Simulation summary

Q: What does DFT-r2SCAN give for CaRu2GeSi [I4mm]?
A: The calcium 3d density of states at the Fermi energy per eV per calcium atom is 0.20, the ruthenium 4d density of states at the Fermi energy per eV per ruthenium atom is 0.47, the germanium 4s density of states at the Fermi energy per eV per germanium atom is 0.030, the germanium 4p density of states at the Fermi energy per eV per germanium atom is 0.18 and the silicon 3p density of states at the Fermi energy per eV per silicon atom is 0.16.

Q: What does DFT-r2SCAN give for rhombohedral NaTiSe₂ [R-3m]?
A: The titanium 3d density of states at the Fermi energy per eV per titanium atom is 0.92 and the selenium 4p density of states at the Fermi energy per eV per selenium atom is 0.10.

Q: What does DFT-r2SCAN give for monoclinic Sr₃Cu₄Al₂ [C2/m]?
A: The strontium 4d density of states at the Fermi energy per eV per strontium atom is 0.51, the copper 3d density of states at the Fermi energy per eV per copper atom is 0.11 and the aluminum 3p density of states at the Fermi energy per eV per aluminum atom is 0.76.

Task: estimate the DFT-r2SCAN result for tetragonal CaNi₄P₃ [P4/mmm].
Answer: calcium 3d density of states at the Fermi energy per eV per calcium atom 0.32, nickel 3d density of states at the Fermi energy per eV per nickel atom 0.72 and phosphorus 3p density of states at the Fermi energy per eV per phosphorus atom 0.36

Q: What does DFT-r2SCAN give for monoclinic Zr₄PdCu₃ [Cm]?
A: The zirconium 4d density of states at the Fermi energy per eV per zirconium atom is 1.03, the palladium 4d density of states at the Fermi energy per eV per palladium atom is 0.18 and the copper 3d density of states at the Fermi energy per eV per copper atom is 0.13.

Task: estimate the DFT-r2SCAN result for VRu2P [Cmcm].
Answer: vanadium 3d density of states at the Fermi energy per eV per vanadium atom 0.79, ruthenium 4d density of states at the Fermi energy per eV per ruthenium atom 0.65 and phosphorus 3p density of states at the Fermi energy per eV per phosphorus atom 0.11

Q: What does DFT-r2SCAN give for hexagonal Zr₆NiAl₂ [P-62m]?
A: The zirconium 4d density of states at the Fermi energy per eV per zirconium atom is 1.20, the nickel 3d density of states at the Fermi energy per eV per nickel atom is 0.35 and the aluminum 3p density of states at the Fermi energy per eV per aluminum atom is 0.43.

Task: estimate the r²SCAN+rVV10 result for orthorhombic Sr₃Pd₄Bi₄ [Immm].
Answer: strontium 4d density of states at the Fermi energy per eV per strontium atom 0.32, palladium 4d density of states at the Fermi energy per eV per palladium atom 0.31, bismuth 6s density of states at the Fermi energy per eV per bismuth atom 0.042 and bismuth 6p density of states at the Fermi energy per eV per bismuth atom 0.58

Q: What does DFT-r2SCAN give for orthorhombic TaW₃B₄ [Pmm2]?
A: The tantalum 5d density of states at the Fermi energy per eV per tantalum atom is 0.48, the tungsten 5d density of states at the Fermi energy per eV per tungsten atom is 0.53 and the boron 2p density of states at the Fermi energy per eV per boron atom is 0.081.

Q: What does DFT-r2SCAN give for tetragonal ordered YNi₂Sn₀.₅Ge₁.₅ [P-4m2]?
A: The yttrium 4d density of states at the Fermi energy per eV per yttrium atom is 0.66, the nickel 3d density of states at the Fermi energy per eV per nickel atom is 0.61, the tin 5s density of states at the Fermi energy per eV per tin atom is 0.032, the tin 5p density of states at the Fermi energy per eV per tin atom is 0.23, the germanium 4s density of states at the Fermi energy per eV per germanium atom is 0.032 and the germanium 4p density of states at the Fermi energy per eV per germanium atom is 0.36.

Task: estimate the DFT-r2SCAN result for orthorhombic ordered Ta₀.₅Nb₀.₅Pd [Pmmm].
Answer: tantalum 5d density of states at the Fermi energy per eV per tantalum atom 0.98, niobium 4d density of states at the Fermi energy per eV per niobium atom 1.09 and palladium 4d density of states at the Fermi energy per eV per palladium atom 0.34

Q: What does r²SCAN+U give for Sr3YFe2O9 [P-3m1]?
A: The strontium 4d density of states at the Fermi energy per eV per strontium atom is 0.003, the yttrium 4d density of states at the Fermi energy per eV per yttrium atom is 0.044, the iron 3d density of states at the Fermi energy per eV per iron atom is 0.22 and the oxygen 2p density of states at the Fermi energy per eV per oxygen atom is 0.16.

Task: estimate the DFT-r2SCAN result for monoclinic Nb₇As₄ [C2/m].
Answer: niobium 4d density of states at the Fermi energy per eV per niobium atom 0.75, arsenic 4s density of states at the Fermi energy per eV per arsenic atom 0.013 and arsenic 4p density of states at the Fermi energy per eV per arsenic atom 0.084

Task: estimate the DFT-r2SCAN result for orthorhombic Zr₂PdZn₃ [Fmmm].
Answer: zirconium 4d density of states at the Fermi energy per eV per zirconium atom 0.97, palladium 4d density of states at the Fermi energy per eV per palladium atom 0.20 and zinc 3d density of states at the Fermi energy per eV per zinc atom 0.013

Task: estimate the DFT-r2SCAN result for cubic NdMg [Pm-3m].
Answer: neodymium 5d density of states at the Fermi energy per eV per neodymium atom 1.74

Task: estimate the DFT-r2SCAN result for La2Ru2Ge [C2/c].
Answer: lanthanum 5d density of states at the Fermi energy per eV per lanthanum atom 0.26, lanthanum 4f density of states at the Fermi energy per eV per lanthanum atom 0.035, ruthenium 4d density of states at the Fermi energy per eV per ruthenium atom 0.41, germanium 4s density of states at the Fermi energy per eV per germanium atom 0.025 and germanium 4p density of states at the Fermi energy per eV per germanium atom 0.16